DFT results

[DFT (PBEsol)] B2 TaRu [Pm-3m]: unit-cell volume = 31.00 Å³, number of atoms in the cell = 2, volume per atom = 15.50 Å³
[DFT (r2SCAN)] Zn3Se2Te [P3m1]: unit cell volume (Z = 1) = 147.8 Å³